First-principles data

compound	space group	theory	remark	result
Ga2AlN3	I-4m2	LDA	-	unit cell volume (Z = 2) 130.4 Å³
In2Ga3N5	R3m	PET-OMat-S+D3(BJ) (machine-learned potential)	-	unit cell volume (hexagonal axes) 395.4 Å³; number of formula units Z 3; volume per atom 13.18 Å³
Cd4SeTe3	R3m	PET-MAD-S 1.6+D3(BJ) (machine-learned potential)	-	unit cell volume (hexagonal axes) 790.8 Å³; number of formula units Z 3
wurtzite indium nitride	P6_3mc	rev-vdW-DF2	-	unit cell volume (Z = 2) 64.61 Å³
Mg2Na2PAs	P4mm	LAK	doubtful: the cell isn't fully relaxed	unit cell volume 130.8 Å³; number of formula units Z 1; volume per atom 21.81 Å³
face-centered cubic gold	-	PBEsol+D3(BJ)	-	unit cell volume 65.59 Å³; number of atoms in the cell 4
LaIrGa2	Cmcm	r²SCAN	-	unit cell volume (16 atoms) 334.4 Å³
Ga3V5	I-4m2	r²SCAN	-	unit cell volume (16 atoms) 218.1 Å³; volume per atom 13.63 Å³